DFT results

Q: What does DFT (r2SCAN) give for HfNiRhZn (F-43m)?
A: The mean Bader charge (Hf) is 1.66 e, the mean Bader charge (Ni) is -0.58 e, the mean Bader charge (Rh) is -1.22 e and the mean Bader charge (Zn) is 0.14 e.